{"formula": "YIrGa", "sg": "Pnma", "xc": "DFT-r2SCAN", "net magnetic moment μ [Bohr magnetons per atom]": 0.0}
{"formula": "BiInTe3", "sg": "R3m", "xc": "DFT-HSE06", "calculated smallest valence-to-conduction band separation at the same k-point [eV]": 1.23}